With r2SCAN with HSE06 band edges, we obtain for a Pd-on-Ba antisite in BaPd(PO4)2 (space group C2/m) (chemical potential limit: equilibrium with host decomposition phases) (remark: further charges may be stable) an E_form (EF at midgap) of 1.82 eV.
Calculations on a Se vacancy in Ta2Pd3Se8 (space group Pbam) (Wyck. 4h, x/a = 0.07, y/b = 0.38, z/c = 0.5, allowed chemical potentials that minimize the defect's E_f) with r2SCAN with HSE06 band edges (remark: further charges may be stable) yield an E_form (EF at midgap) of 1.33 eV.
Calculations on interstitial Sb in WSb2O6 (space group P-1) (in the growth that favours it most) with r2SCAN with HSE06 band edges (remark: further charges may be stable) yield an E_form (EF at midgap) of -0.03 eV.
Calculations on Ni replacing Cu in stannite-type Cu2CdGeTe4 (growth conditions giving the lowest defect formation energy) with r2SCAN+rVV10 with HSE06 band edges (remark: further charges may be stable) yield an E_form (EF at midgap) of 0.78 eV.